Cd3BeS4 in I-42m, tetragonal; PBEsol, quasi-harmonic to first order, at constant pressure, with the electrons' part, if any; constant-pressure heat capacity at 300 K calculated with PBEsol 177.6 J/(mol K)
In3PSb2 in Imm2, orthorhombic; PET-OMAD-S (machine-learned potential); lowest zone-centre optic mode frequency (negative when imaginary) 38.81 cm⁻¹; mean linear thermal expansivity at 300 K 4.707 10⁻⁶/K; Gruneisen gamma at 300 K 0.528; heat capacity at 300 K under constant pressure 142.74 J/(mol K); standard entropy at 298.15 K 244.38 J/(mol K)
Ca4Mn3O10 in Pbca; r2SCAN+U, harmonic; phonon entropy at 298 K calculated with r²SCAN+U 299 J/(mol K); lowest vibrational frequency among modes that double the unit cell (r2SCAN with Hubbard U, negative for an unstable mode) 30 cm⁻¹; ω_upper/ω_lower of the lowest-lying phonon gap (r2SCAN+U, 1 if none) 1; highest Γ-point phonon frequency without LO-TO splitting (r2SCAN+U) 781 cm⁻¹; frequency of the most unstable phonon mode from r²SCAN+U (negative, or 0 if all modes are stable) 0 cm⁻¹; minimum Γ-point optical phonon frequency using r2SCAN with a Hubbard U correction (imaginary modes negative) 53 cm⁻¹
SrCr4O6 in P2_1/m, monoclinic; a learned potential, harmonic, at constant volume, on a structure that the potential relaxed and DFT didn't; harmonic vibrational heat capacity at T = 298 K using a machine-learning force field (MLFF) 205 J/(mol K)